First-principles data

[DFT-r2SCAN] V2Se (space group C2/m): average volume per atom = 16 Å³ per atom
[DFT-r2SCAN] CoCaN3 (space group C2/m): average volume per atom = 15 Å³ per atom